FeV4S8 (space group F-43m) was studied in PET-OMat-S (machine-learned potential), where its unit cell volume equals 910.6 Å³ and its number of atoms in the cell equals 52.

Within PBE, beta-PbLi (space group Pm-3m) is found to have a unit-cell volume of 45.29 Å³, a number of atoms in the cell of 2 and a volume per atom of 22.64 Å³.

AlInAg2Te4 (space group I-4) was studied in r2SCAN+rVV10, where its cell volume V equals 509.0 Å³ and its number of formula units Z equals 2.

Within r2SCAN+D4, BiAcTe (space group P4/nmm) is found to have a cell volume of 210.4 Å³ and a number of formula units Z of 2.